compound	symmetry	theory	result
orthorhombic Pt6AuZn5	Immm	r2SCAN meta-GGA	volume of the unit cell 349.2 Å³; number of formula units Z 2
cubic titanium arsenide	F-43m	DFT (PBEsol)	volume of the unit cell (8 atoms) 184.3 Å³
orthorhombic TiNb2Ru6Al3	Immm	MACE-MPA-0 (machine-learned potential)	volume of the unit cell (Z = 2) 352.6 Å³
orthorhombic titanium orthosilicate	Pmn2_1	rigid-ion Morse (force field)	volume of the unit cell (12 atoms) 112.5 Å³